Within HSE06 hybrid DFT, nickel at the silicon position in a-Si2N2O (remark: this method failed its lab check in oxides; a learned potential made the glass) is found to have a std. dev. of the +1/0 charge transition level (above VBM, over sites) of 0.44 eV, a std. dev. of the 0/-1 charge transition level (above VBM, over sites) of 0.67 eV and a std. dev. of the -1/-2 charge transition level (above VBM, over sites) of 0.69 eV.
Scandium at the zirconium position in a-ZrO2 was studied in HSE06 hybrid DFT (remark: this method failed its lab check; a learned potential made the glass), where its std. dev. of the 0/-1 charge transition level (above VBM, over sites) equals 0.20 eV.
Iron at the silicon position in a-Si4N2O5 was studied in HSE06 hybrid DFT (remark: this method failed its lab check in oxides; a learned potential made the glass; HSE06 spreads holes too much in silica), where its std. dev. of the 0/-1 charge transition level (above VBM, over sites) equals 0.47 eV and its std. dev. of the -1/-2 charge transition level (above VBM, over sites) equals 1.00 eV.